DFT results

r²SCAN gives Zr3Pt2Ga4 (C2/m) a DOS at the Fermi level (SOC included) of 0.35 per eV per atom. r²SCAN gives Ni5InTe (P4/mmm) a DOS at the Fermi level (SOC included) of 0.60 per eV per atom. r²SCAN predicts that Ca3Ir8B6 (Fmmm) has a DOS at the Fermi level (SOC included) of 0.19 per eV per atom and a cohesion energy calculated with SO coupling of 6.24 eV atom⁻¹. r2SCAN+rVV10 predicts that BaBiSb (P21/m) has a DOS at the Fermi level (SOC included) of 0.12 per eV per atom. r²SCAN gives TaRh5 (Cmmm) a DOS at the Fermi level (SOC included) of 0.73 per eV per atom and a cohesion energy calculated with SO coupling of 6.05 eV atom⁻¹. r²SCAN gives Lu5NiPb3 (P63/mcm) a DOS at the Fermi level (SOC included) of 0.65 per eV per atom. r²SCAN predicts that RuPtAl2 (P4/mmm) has a DOS at the Fermi level (SOC included) of 0.14 per eV per atom and a cohesion energy calculated with SO coupling of 5.60 eV atom⁻¹. r²SCAN predicts that Sr5Pt2Ag (I4/mcm) has a DOS at the Fermi level (SOC included) of 0.63 per eV per atom.